Q: What does r2SCAN give for the 99Ru Mössbauer spectrum of monoclinic Ca2LuRuO6 (space group P21/c, No. 14)?
A: The δIS (Ru, rel. to Ru metal) is 0.06 mm/s, the Ru quadrupole interaction eQV_zz is -0.08 mm/s, the principal EFG component Vzz at the Ru site is -1.05 ×10²¹ V/m² and the asymmetry parameter of the electric field gradient at Ru is 0.83.

Task: estimate the AM05 result for tetragonal LaAu2Ge2 (space group I4/mmm, No. 139).
Answer: formation enthalpy -0.65 eV/atom

Task: estimate the SCAN result for trigonal CdNi2Br6 (space group P-31m, No. 162).
Answer: magnetization M 0.44 Bohr magnetons per atom

Task: estimate the r2SCAN result for rhombohedral Ba3Ir2O9 (space group R-3c, No. 167).
Answer: formation enthalpy -1.91 eV/atom

Task: estimate the r2SCAN result for tetragonal SrCaAg2 (space group P4/mmm, No. 123).
Answer: bare Drude plasma energy 5.68 eV, lowest bulk plasmon energy 7.13 eV, plasmonic quality factor −ε1/ε2 at 633 nm 0.18, solar-weighted absorptance of an optically thick sample 35 %, luminous transmittance T_lum for a 10 nm thin film 40 % and width of the energy range where the principal components of Re ε differ in sign 0.00 eV

Q: What does r2SCAN+rVV10 give for triclinic C4H8Li2O8 (space group P-1, No. 2)?
A: The centroid of the Li-projected phonon DOS is 418 cm^-1, the centroid of the H-projected phonon DOS is 1708 cm^-1, the centroid of the C-projected phonon DOS is 944 cm^-1 and the centroid of the O-projected phonon DOS is 477 cm^-1.

Task: estimate the r2SCAN with spin–orbit coupling result for tetragonal La2CoAgC (space group P4/mmm, No. 123).
Answer: magnetocrystalline anisotropy coefficient 0.13 MJ/m³ and magnetocrystalline anisotropy energy 0.089 meV per magnetic atom

Q: What does r2SCAN and r2SCAN+rVV10 give for hexagonal AlSe (aluminium monoselenide) (space group P63mc, No. 186)?
A: The maximum polar LO phonon wavenumber is 461 cm^-1.

Q: What does HSE06 give for orthorhombic BaNpO4 (space group Pbcm, No. 57)?
A: The calculated Eg^dir is 3.79 eV and the calculated band gap with SOC is 3.41 eV.

Q: What does r2SCAN+rVV10 give for orthorhombic SrLaPt (space group Pmmn, No. 59)?
A: The absolute value of the nuclear quadrupole coupling constant of lanthanum is 15.9 MHz.

Q: What does r2SCAN+rVV10 give for triclinic C7H9ClN4O2 (space group P-1, No. 2)?
A: The second-order elastic constant C44 is 4.3 GPa, the second-order elastic constant C55 is 9.8 GPa, the second-order elastic constant C66 is 7.2 GPa, the second-order elastic constant C14 is 1.3 GPa, the second-order elastic constant C15 is 1.9 GPa and the second-order elastic constant C16 is 3.5 GPa.

Q: What does PBEsol give for orthorhombic CsKAs3 (space group Fmmm, No. 69)?
A: The lowest ω_opt(Γ) (< 0 if imaginary) is -34.17 cm^-1.

Task: estimate the r2SCAN+U shifted to the HSE06 gap result for LuUO4 (space group R-3m).
Answer: refractive index at 589 nm (E ⊥ c) 2.25 and n (E ∥ c, λ = 589 nm) 2.34

Q: What does r2SCAN give for ZrTi3Zn4 (space group P4/mmm)?
A: The avg. Bader vol. (Zr) is 16.0 Å^3, the avg. Bader vol. (Ti) is 12.4 Å^3 and the avg. Bader vol. (Zn) is 18.8 Å^3.

Q: What does WC give for cubic Ba2ZnSbO6 (space group Fm-3m, No. 225) (remark: doubtful: it includes the strain energy of another functional's geometry)?
A: The formation enthalpy is -2.01 eV/atom.

Task: estimate the r2SCAN result for hexagonal Ti2Co3Ge (space group P63/mmc, No. 194).
Answer: site-resolved magnetic moment (Ti) -0.22 μB and site-resolved magnetic moment (Co) 0.39 μB

Q: What does r2SCAN give for marcasite-type nickel diselenide?
A: The closest Se–Se contact distance is 2.40 angstrom and the nearest-neighbour Ni–Se distance is 2.50 angstrom.

Q: What does r2SCAN give for CuV3O8 (space group P-1) (at 600 K)?
A: The third-order anharmonic force in classically sampled thermal configurations as a percent of the harmonic force is 22, the 100 × τ_4ph⁻¹/τ_total⁻¹ for heat-carrying modes is 13 and the tunnelling contribution as a percentage of thermal conductivity is 19.

Task: estimate the PBEsol result for a thin (100)-oriented layer of CaPdNiP2 (ca. 8 Å thick, outermost calcium exchanged for lanthanum).
Answer: average nearest-neighbor distance ⟨dNN⟩ 2.394 angstrom, thickness between the outermost atoms 6.161 angstrom and nearest-neighbour distance from a substitution site to the rest of the slab 2.996 angstrom

Task: estimate the r2SCAN result for monoclinic Sr2Ag3Al (space group Cm, No. 8).
Answer: interband imaginary permittivity ε″ at 3 eV 5.6 and interband imaginary permittivity ε″ at 5 eV 3.7

Task: estimate the r2SCAN result for HfTi5Zn4 (space group P4/mmm).
Answer: electronic DOS at the Fermi energy 0.57 per eV per atom

Task: estimate the r2SCAN result for Al2Ti4N3 (space group P-3m1).
Answer: magnetization M 0.00 Bohr magnetons per atom

Q: What does HSE06 give for S vacancy in SrAu2S2 (space group I41/amd) (remark: further charges may be stable)?
A: The (0/+2) CTL above the VBM is 0.21 eV, the (0/+2) CTL below the CBM is 2.22 eV, the (-2/0) CTL above the VBM is 2.19 eV and the (-2/0) CTL below the CBM is 0.24 eV.

Task: estimate the r2SCAN with HSE06 band edges result for a Sc vacancy (V_{Sc}) in orthorhombic Sr2ScGaO5.
Answer: (-3/-2) CTL above the VBM 1.74 eV and (-3/-2) CTL below the CBM 2.76 eV